Simulation summary

Compound & Symmetry & Functional & Result \\
\hline
InMg2N & No. 166 & LDA+SOC & density of states within about 0.2 eV of the Fermi level 0.228 states/eV per atom; mean Fermi velocity 6.433 10⁵ m/s \\
Zr4C3N & P4/mmm & hybrid DFT (HSE06) & density of states within about 0.2 eV of the Fermi level 0.166 states/eV per atom \\
GeNb3C3Sn & Amm2 & DFT (LDA) & density of states within about 0.2 eV of the Fermi level 0.388 states/eV per atom \\
GeSeTe & No. 156 & DFT (LDA) & density of states within about 0.2 eV of the Fermi level 0.564 states/eV per atom; mean Fermi velocity 9.452 10⁵ m/s \\
MgGa2 & C2/c & DFT (LDA) & density of states within about 0.2 eV of the Fermi level 0.383 states/eV per atom \\
ZrW2S2Se4 & C2 & rMGGAC & density of states within about 0.2 eV of the Fermi level 0.659 states/eV per atom \\
Ir2C & No. 58 & DFT (PBEsol) & density of states within about 0.2 eV of the Fermi level 0.500 states/eV per atom \\
NbTiHfC3 & No. 107 & DFT (LDA) & density of states within about 0.2 eV of the Fermi level 0.269 states/eV per atom \\